PBEsol+DMFT run on CoAl2 [I4/mmm] finished: largest lasting moment of a d shell in the paramagnet = 0.252 μB, largest instantaneous moment of a d shell = 1.331 μB, mass enhancement of the quasiparticles = 1.481